Calculated properties

At the r2SCAN meta-GGA level, Sc3AgS [Pnma, No. 62] shows an interband contribution to ε2 at 0.5 eV of 63, an interband contribution to ε2 at 0.75 eV of 52, an interband contribution to ε2 at 1 eV of 34, an interband contribution to ε2 at 1.25 eV of 27, an interband contribution to ε2 at 1.5 eV of 19 and an interband contribution to ε2 at 2 eV of 9.8.
At the r²SCAN+U level, CoRhF6 [C2, No. 5] shows a magnetic moment of 0.50 μ_B/atom.